DFT results

r²SCAN shifted to the HSE06 gap run on sodium magnesium hafnium oxide Na₂MgHfO₄ (P2/m, monoclinic) finished: static refractive index n(0) = 1.78, high-frequency relative permittivity = 3.17, real part of the complex refractive index at 589 nm = 1.81, Δn(λ → ∞) = 0.091, double refraction for 589 nm light = 0.097, Abbe value = 47
r²SCAN+rVV10 shifted to the HSE06 gap run on RbCsAs₂P (Fmmm, orthorhombic) finished: static refractive index n(0) = 2.62, high-frequency relative permittivity = 6.84, Δn(λ → ∞) = 0.809, double refraction for 589 nm light = 0.521, direct absorption onset at α = 1 μm⁻¹ = 1.37 eV, calculated onset–gap separation (E_onset − E_gap) = 0.33 eV
r²SCAN+rVV10 shifted to the HSE06 gap run on barium yttrium scandium sulfide Ba₃YScS₆ (R-3c, rhombohedral) finished: static refractive index n(0) = 2.32, high-frequency relative permittivity = 5.37, real part of the complex refractive index at 589 nm = 2.45, Δn(λ → ∞) = 0.108, double refraction for 589 nm light = 0.165, Abbe value = 11
r²SCAN+rVV10 shifted to the HSE06 gap run on Tl₂KSbCl₆ (R3, rhombohedral) finished: static refractive index n(0) = 1.96, high-frequency relative permittivity = 3.83, real part of the complex refractive index at 589 nm = 2.03, Δn(λ → ∞) = 0.043, double refraction for 589 nm light = 0.047, Abbe value = 19
r²SCAN shifted to the HSE06 gap run on praseodymium copper oxide Pr₂CuO₄ (Cmce, orthorhombic) finished: static refractive index n(0) = 2.17, high-frequency relative permittivity = 4.73, real part of the complex refractive index at 589 nm = 2.26, Δn(λ → ∞) = 0.213, double refraction for 589 nm light = 0.295, Abbe value = 17
r²SCAN+rVV10 shifted to the HSE06 gap run on francium calcium bromide Fr₂CaBr₄ (I4/mmm, tetragonal) finished: static refractive index n(0) = 1.71, high-frequency relative permittivity = 2.91, real part of the complex refractive index at 589 nm = 1.74, Δn(λ → ∞) = 0.007, double refraction for 589 nm light = 0.007, Abbe value = 36
r²SCAN shifted to the HSE06 gap run on Mg₃NF₃ (Pm-3m, cubic) finished: static refractive index n(0) = 1.60, high-frequency relative permittivity = 2.55, real part of the complex refractive index at 589 nm = 1.61, Abbe value = 52, direct absorption onset at α = 1 μm⁻¹ = 5.37 eV, calculated onset–gap separation (E_onset − E_gap) = 0.01 eV
r²SCAN+U shifted to the HSE06 gap run on Cs2GaCrF6 (Fm-3m) finished: static refractive index n(0) = 1.68, high-frequency relative permittivity = 2.82, real part of the complex refractive index at 589 nm = 1.71, Abbe value = 31, direct absorption onset at α = 1 μm⁻¹ = 5.09 eV, calculated onset–gap separation (E_onset − E_gap) = 0.02 eV
r²SCAN shifted to the HSE06 gap run on Ra₂NO₆H₃ (P-62m, hexagonal) finished: static refractive index n(0) = 1.66, high-frequency relative permittivity = 2.75, real part of the complex refractive index at 589 nm = 1.68, Δn(λ → ∞) = 0.089, double refraction for 589 nm light = 0.095, Abbe value = 51
r²SCAN shifted to the HSE06 gap run on cadmium beryllium sulfide CdBeS₂ (Pmc2₁, orthorhombic) finished: static refractive index n(0) = 2.29, high-frequency relative permittivity = 5.23, real part of the complex refractive index at 589 nm = 2.38, Δn(λ → ∞) = 0.081, double refraction for 589 nm light = 0.093, Abbe value = 19
r²SCAN+rVV10 shifted to the HSE06 gap run on ordered Ga₀.₅Al₀.₅Se₀.₅S₀.₅ (P3m1, trigonal) finished: static refractive index n(0) = 2.49, high-frequency relative permittivity = 6.20, real part of the complex refractive index at 589 nm = 2.65, Δn(λ → ∞) = 0.092, double refraction for 589 nm light = 0.084, direct absorption onset at α = 1 μm⁻¹ = 2.97 eV
r²SCAN shifted to the HSE06 gap run on Al₂Fr₂As₂O₇ (Imm2, orthorhombic) finished: static refractive index n(0) = 1.72, high-frequency relative permittivity = 2.96, real part of the complex refractive index at 589 nm = 1.75, Δn(λ → ∞) = 0.044, double refraction for 589 nm light = 0.049, Abbe value = 39
r²SCAN+rVV10 shifted to the HSE06 gap run on CuC₅N₂H₅I (P-1, triclinic) finished: static refractive index n(0) = 2.09, high-frequency relative permittivity = 4.35, real part of the complex refractive index at 589 nm = 2.34, Δn(λ → ∞) = 0.465, double refraction for 589 nm light = 0.963, direct absorption onset at α = 1 μm⁻¹ = 1.70 eV
r²SCAN+rVV10 shifted to the HSE06 gap run on C28H22N8O6 (P-1) finished: static refractive index n(0) = 1.81, high-frequency relative permittivity = 3.29, real part of the complex refractive index at 589 nm = 1.87, Δn(λ → ∞) = 0.515, double refraction for 589 nm light = 0.602, Abbe value = 17
r²SCAN shifted to the HSE06 gap run on radium lanthanum hydride RaLa₂H₈ (Immm, orthorhombic) finished: static refractive index n(0) = 2.36, high-frequency relative permittivity = 5.58, real part of the complex refractive index at 589 nm = 2.56, Δn(λ → ∞) = 0.086, double refraction for 589 nm light = 0.166, direct absorption onset at α = 1 μm⁻¹ = 2.93 eV
r²SCAN shifted to the HSE06 gap run on ZnCuSi₂O₆ (C2/c, monoclinic) finished: static refractive index n(0) = 1.69, high-frequency relative permittivity = 2.86, real part of the complex refractive index at 589 nm = 1.71, Δn(λ → ∞) = 0.067, double refraction for 589 nm light = 0.070, Abbe value = 49
r²SCAN+rVV10 shifted to the HSE06 gap run on C14H18MgO6 (P21/c) finished: static refractive index n(0) = 1.71, high-frequency relative permittivity = 2.93, real part of the complex refractive index at 589 nm = 1.76, Δn(λ → ∞) = 0.223, double refraction for 589 nm light = 0.269, Abbe value = 21
r²SCAN shifted to the HSE06 gap run on CsKNi(CN)4 (C2/c) finished: static refractive index n(0) = 1.64, high-frequency relative permittivity = 2.69, real part of the complex refractive index at 589 nm = 1.67, Δn(λ → ∞) = 0.238, double refraction for 589 nm light = 0.253, Abbe value = 38
r²SCAN+U+rVV10 shifted to the HSE06 gap run on rubidium titanium bromide Rb₃TiBr₆ (P2₁/c, monoclinic) finished: static refractive index n(0) = 1.75, high-frequency relative permittivity = 3.05, real part of the complex refractive index at 589 nm = 1.79, Δn(λ → ∞) = 0.012, double refraction for 589 nm light = 0.015, Abbe value = 20
r²SCAN shifted to the HSE06 gap + SOC run on ordered BeTe₀.₆Se₀.₄ (I-4m2, tetragonal) finished: static refractive index n(0) = 2.53, high-frequency relative permittivity = 6.39, real part of the complex refractive index at 589 nm = 2.65, Δn(λ → ∞) = 0.011, double refraction for 589 nm light = 0.015, direct absorption onset at α = 1 μm⁻¹ = 3.77 eV
r²SCAN+rVV10 shifted to the HSE06 gap run on RbErTe4 (P4/nbm) finished: static refractive index n(0) = 3.04, high-frequency relative permittivity = 9.26, real part of the complex refractive index at 589 nm = 4.24, Δn(λ → ∞) = 0.932, double refraction for 589 nm light = 2.279, direct absorption onset at α = 1 μm⁻¹ = 1.90 eV
r²SCAN shifted to the HSE06 gap + SOC run on cesium magnesium bismuth antimonide CsMg₄BiSb₂ (P4/mmm, tetragonal) finished: static refractive index n(0) = 2.95, high-frequency relative permittivity = 8.68, real part of the complex refractive index at 589 nm = 3.58, Δn(λ → ∞) = 0.004, double refraction for 589 nm light = 0.049, direct absorption onset at α = 1 μm⁻¹ = 1.80 eV
r²SCAN shifted to the HSE06 gap run on cesium thallium bismuth fluoride Cs₂TlBiF₆ (Fm-3m, cubic) finished: static refractive index n(0) = 1.69, high-frequency relative permittivity = 2.84, real part of the complex refractive index at 589 nm = 1.72, Abbe value = 23, direct absorption onset at α = 1 μm⁻¹ = 3.91 eV, calculated onset–gap separation (E_onset − E_gap) = 0.01 eV
r²SCAN shifted to the HSE06 gap + SOC run on Cs₃U₂O₁₀P (C2/c, monoclinic) finished: static refractive index n(0) = 1.75, high-frequency relative permittivity = 3.06, real part of the complex refractive index at 589 nm = 1.78, Δn(λ → ∞) = 0.119, double refraction for 589 nm light = 0.133, Abbe value = 35
r²SCAN shifted to the HSE06 gap run on barium manganese nitride Ba₄MnN₄ (P-1, triclinic) finished: static refractive index n(0) = 3.74, high-frequency relative permittivity = 14.0, real part of the complex refractive index at 589 nm = 2.46, Δn(λ → ∞) = 0.614, double refraction for 589 nm light = 0.751, direct absorption onset at α = 1 μm⁻¹ = 0.67 eV
r²SCAN shifted to the HSE06 gap run on sodium americium oxide Na₅AmO₆ (C2/m, monoclinic) finished: static refractive index n(0) = 1.87, high-frequency relative permittivity = 3.51, real part of the complex refractive index at 589 nm = 1.92, Δn(λ → ∞) = 0.009, double refraction for 589 nm light = 0.010, Abbe value = 24
r²SCAN+U shifted to the HSE06 gap run on magnesium cobalt oxide MgCo₄O₈ (C2, monoclinic) finished: static refractive index n(0) = 2.51, high-frequency relative permittivity = 6.30, real part of the complex refractive index at 589 nm = 2.75, Δn(λ → ∞) = 0.146, double refraction for 589 nm light = 0.219, direct absorption onset at α = 1 μm⁻¹ = 2.74 eV
r²SCAN shifted to the HSE06 gap + SOC run on TlKB₂Cl₈ (R-3, rhombohedral) finished: static refractive index n(0) = 1.75, high-frequency relative permittivity = 3.07, real part of the complex refractive index at 589 nm = 1.78, Δn(λ → ∞) = 0.001, double refraction for 589 nm light = 0.000, Abbe value = 40
r²SCAN+rVV10 shifted to the HSE06 gap run on rubidium strontium niobium sulfide RbSrNbS₄ (P2₁/m, monoclinic) finished: static refractive index n(0) = 2.19, high-frequency relative permittivity = 4.81, real part of the complex refractive index at 589 nm = 2.33, Δn(λ → ∞) = 0.074, double refraction for 589 nm light = 0.092, Abbe value = 11
r²SCAN+rVV10 shifted to the HSE06 gap run on C₁₆H₁₂N₄O₂S (P-1, triclinic) finished: static refractive index n(0) = 2.56, high-frequency relative permittivity = 6.56, Δn(λ → ∞) = 2.025, double refraction for 589 nm light = 2.179, direct absorption onset at α = 1 μm⁻¹ = 1.25 eV, calculated onset–gap separation (E_onset − E_gap) = 0.00 eV
r²SCAN shifted to the HSE06 gap run on K₂Mo₂O₃(O₂)₄·4H₂O (P-1, triclinic) finished: static refractive index n(0) = 1.73, high-frequency relative permittivity = 3.01, real part of the complex refractive index at 589 nm = 1.77, Δn(λ → ∞) = 0.052, double refraction for 589 nm light = 0.057, Abbe value = 26
r²SCAN+rVV10 shifted to the HSE06 gap run on C9H10Cl2N2 (P-1) finished: static refractive index n(0) = 1.87, high-frequency relative permittivity = 3.49, real part of the complex refractive index at 589 nm = 1.95, Δn(λ → ∞) = 0.424, double refraction for 589 nm light = 0.504, Abbe value = 13